DFT results

ZnSe (001)–Tl interface by r2SCAN => interface energy 0.18 J/m^2
La2CuAu2 (C2/m) by r2SCAN => elastic tensor component C44 17.8 GPa, elastic tensor component C55 23.5 GPa, elastic tensor component C66 13.0 GPa, elastic tensor component C15 12.2 GPa, elastic tensor component C25 10.4 GPa, elastic tensor component C35 4.9 GPa
Sc2NbRu3 (Cmmm) by r2SCAN => real part of the dielectric function at 633 nm 8.7, imaginary part of the relative permittivity at 633 nm 26
CoNi12Rh3 (P4/mmm) by r2SCAN => net magnetic moment μ 0.91 μB per atom
RbKCdPb (Ama2) by r2SCAN => occupation n_4p per Rb atom 6.0, rubidium 4p band centre (filled states only, valence band top at zero) -12.63 eV, occupation n_3p per K atom 6.0, potassium 3p band centre (filled states only, valence band top at zero) -15.54 eV, occupation n_4d per Cd atom 10, cadmium 4d band centre (filled states only, valence band top at zero) -8.94 eV
La4GeP2Se (Cmmm) by PBEsol => V/N 27.6 A^3/atom
Sc6Ga2ON (Fm-3m) by r2SCAN => imaginary part of the interband dielectric function at 3 eV 12, imaginary part of the interband dielectric function at 5 eV 10
Mg2Rh5AlB2 (P4/mbm) by r2SCAN => bulk modulus K 197 GPa
Na2CuAg3Cl6 (C2), -3.6% biaxial strain in the (100) plane, other dimensions held by optB88-vdW => calculated smallest valence-to-conduction band gap at the same k-point 1.000 eV
Na2SnF4 (C2/c) by r2SCAN => V/N 15.2 A^3/atom
V5S6 (P-31c), temp. 600 K by r2SCAN => size of cubic forces relative to harmonic forces in per cent for classical thermal motion 24, four-phonon share of heat-carrying phonon scattering in per cent 6
CaYLi2Pb2 (P-3m1) by OFR2 (remark: doubtful: it includes the strain energy of another functional's geometry) => formation energy from the elements -0.57 eV per atom
AcThPt2 (R-3m) by r2SCAN => spectral extent of optical hyperbolicity 0.00 eV, mean imaginary part of the interband dielectric function from 800 to 2500 nm 20
GaNbO4 (C2/m) by PBEsol => softest optical mode frequency at q = 0 (negative if unstable) 106.7 cm-1, directionally averaged lattice thermal conductivity κ_L at 300 K 8.555 W/(m·K), κ_l,avg (300 K, no isotope scattering) 8.570 W/(m·K)
PdSb (P2_1/m) by r2SCAN => magnitude of e²qQ/h at the Sb site 87.3 MHz, highest Sb NQR frequency 26.1 MHz
Pb2PtSeS2 (C2/c) by vdW-DF-cx => V/N 23.3 A^3/atom
ordered Cd0.5Mg0.5S0.5Te0.5 (Pmm2), (100) plane strained biaxially by -2.25%, remaining dimensions unchanged by PBEsol (remark: doubtful) => relative permittivity ε_r (electronic contribution, averaged over directions) 6.246, n_avg (long-wavelength limit, mean over directions) 2.499
BaMoO3 (Cm) by r²SCAN+U => m_e*[010] 1.7 m0, electron mass 19° off the ab-plane normal 23 m0
KLaSnF6 (P3) by PET-MAD-S 1.6 (machine-learned potential) => softest optical mode frequency at q = 0 (negative if unstable) 54.61 cm-1
Ca2Au8Sn (C2/m) by r2SCAN => DOS at the Fermi level 0.32 per eV per atom
VAuAl (P4/nmm) by r2SCAN => vanadium 3d density of states at the Fermi energy per eV per vanadium atom 0.94, gold 5d density of states at the Fermi energy per eV per gold atom 0.076, aluminum 3p density of states at the Fermi energy per eV per aluminum atom 0.24
CuAlGe(110) slab (F-43m), film 8.1 angstroms in thickness by r²SCAN+D3(BJ)-ATM+SOC => electronic DOS in a window of about ±0.2 eV centered on the Fermi energy 0.250 states/eV per atom
Rb4PbO4 (P-1) by r2SCAN => RMS atomic displacement (Rb, a axis, 298 K) 0.143 Å, r.m.s. amplitude of vibration of rubidium parallel to the b axis at 298 K 0.149 Å, rms displacement of Rb along c at 298 K 0.156 Å, RMS atomic displacement (Pb, a axis, 298 K) 0.106 Å, r.m.s. amplitude of vibration of lead parallel to the b axis at 298 K 0.109 Å, rms displacement of Pb along c at 298 K 0.114 Å
YTaS4 (C2/c) by r²SCAN+rVV10 => bulk modulus K 27 GPa